Computed values

DFT-PBEsol gives Al1 C1 Nb1 Zr1 (space group No. 187) a density of states within about 0.2 eV of the Fermi level of 0.382 states/eV per atom, a shear modulus (Hill average) of 104.0 GPa, a Young's modulus (Hill average) of 256.4 GPa, an energy relative to the P63mc structure of 5.29 meV/atom, a Poisson's ratio (Hill average) of 0.233 and a longitudinal speed of sound in a polycrystal of 7.066 km/s.

DFT-PBEsol gives a (100) slab of Au1 Cu2 Mg1 (space group No. 139) (7.7 Å film) (remark: doubtful) a density of states within about 0.2 eV of the Fermi level of 0.325 states/eV per atom.

DFT (LDA) gives Cu1 In1 Li2 (space group No. 216) (on the lattice of Li2AgIn) a density of states within about 0.2 eV of the Fermi level of 0.355 states/eV per atom and a mean Fermi velocity of 9.291 10⁵ m/s.

SCAN predicts that C1 Lu3 Tl1 (space group No. 221) has a density of states within about 0.2 eV of the Fermi level of 0.082 states/eV per atom.

LAK gives Al2 Nb1 Rh4 Ti1 (space group No. 25) (remark: doubtful: the average over energy may be far from the value at the Fermi level itself, and can even change the other way) a density of states within about 0.2 eV of the Fermi level of 0.625 states/eV per atom.

MS1 predicts that La3 Mg3 Pd1 Pt2 (space group No. 189) has a density of states within about 0.2 eV of the Fermi level of 0.709 states/eV per atom.

DFT-PBEsol predicts that Au2 Yb1 (space group No. 191) has a density of states within about 0.2 eV of the Fermi level of 0.258 states/eV per atom, a mean Fermi velocity of 9.396 10⁵ m/s, a shear modulus (Hill average) of 18.24 GPa, a Young's modulus (Hill average) of 50.81 GPa, an elastic constant C11 of 160.8 GPa and an elastic constant C12 of 141.5 GPa.

rVV10 gives UPt4Cd (space group F-43m) (remark: not the ground state) a density of states within about 0.2 eV of the Fermi level of 1.426 states/eV per atom, a spin polarisation near the Fermi level of 66.07 % and a largest spin moment on one atom of 1.979 μB.

DFT-r2SCAN gives Nb3B2 (space group P4/mbm) a density of states within about 0.2 eV of the Fermi level of 0.268 states/eV per atom.

BLYP predicts that Co7 Ru1 (space group No. 47) has a density of states within about 0.2 eV of the Fermi level of 1.341 states/eV per atom, a spin polarisation near the Fermi level of -49.06 % and a largest spin moment on one atom of 1.721 μB.

DFT-r2SCAN predicts that IrNiCu3Al5 (space group Cm) has a density of states within about 0.2 eV of the Fermi level of 0.297 states/eV per atom.

HISS gives Fe2PdPt6 (space group C2/m) a density of states within about 0.2 eV of the Fermi level of 0.395 states/eV per atom, a spin polarisation near the Fermi level of -42.12 % and a largest spin moment on one atom of 3.794 μB.

optPBE-vdW gives a (101) slab of Y5 Zn1 (space group No. 123) (10.2 Å film) a density of states within about 0.2 eV of the Fermi level of 1.533 states/eV per atom.

r2SCAN+D3(BJ) predicts that Bi2 Te3 (space group No. 12) (at 1 GPa) has a density of states within about 0.2 eV of the Fermi level of 0.035 states/eV per atom.

DFT-r2SCAN predicts that Rh1 Ru5 (space group No. 189) has a density of states within about 0.2 eV of the Fermi level of 0.793 states/eV per atom, a Drude plasma energy (mean over directions) of 6.785 eV, a Drude plasma energy (in the basal plane) of 6.458 eV, a Drude plasma energy (along c) of 7.394 eV, a resistivity times mean free path, ρλ (mean over directions) of 6.240 10⁻¹⁶ Ω m² and a resistivity times mean free path, ρλ (in the basal plane) of 6.997 10⁻¹⁶ Ω m².

r2SCAN+D3(BJ)-ATM gives Ag1 Mo2 Ru1 (space group No. 99) a density of states within about 0.2 eV of the Fermi level of 0.853 states/eV per atom and a mean Fermi velocity of 2.886 10⁵ m/s.

OFR2 predicts that Ni1 Pt2 W1 (space group No. 139) (on the lattice of WRu2Ni) has a density of states within about 0.2 eV of the Fermi level of 0.625 states/eV per atom, a mean Fermi velocity of 3.657 10⁵ m/s and a largest spin moment on one atom of 0.000 μB.

DFT-PBEsol gives Co4 Ir3 (space group No. 71) a density of states within about 0.2 eV of the Fermi level of 1.302 states/eV per atom, a spin polarisation near the Fermi level of -7.79 % and a largest spin moment on one atom of 1.108 μB.

DFT-PBEsol gives Co2 P2 Y1 (space group No. 129) a density of states within about 0.2 eV of the Fermi level of 0.572 states/eV per atom, a spin polarisation near the Fermi level of 14.51 % and a largest spin moment on one atom of 0.352 μB.

DFT-r2SCAN predicts that YPt3B2 (space group P6/mmm) has a density of states within about 0.2 eV of the Fermi level of 0.558 states/eV per atom.

BEEF-vdW gives Co1 Nb1 Pt1 Ru1 (space group No. 47) (+3% biaxial strain in the (001) plane, other dimensions held) a density of states within about 0.2 eV of the Fermi level of 0.936 states/eV per atom, a mean Fermi velocity of 3.107 10⁵ m/s, an energy relative to the unstrained cell of 40.59 meV/atom and a mean in-plane stress, positive in tension of 14.21 GPa.

revTPSS gives TaRu3 (space group Pmm2) (on the lattice of CrRu3) a density of states within about 0.2 eV of the Fermi level of 0.963 states/eV per atom and a mean Fermi velocity of 3.988 10⁵ m/s.

DFT-HSE06 gives La2Sc4As2S (space group Cm) (-1.6% biaxial strain in the (001) plane) a density of states within about 0.2 eV of the Fermi level of 0.601 states/eV per atom, an energy relative to the unstrained cell of 4.545 meV/atom and a mean in-plane stress, positive in tension of -1.849 GPa.

DFT-HSE06 predicts that Ga6 Hf1 Sc1 (space group No. 123) (remark: doubtful) has a density of states within about 0.2 eV of the Fermi level of 0.176 states/eV per atom.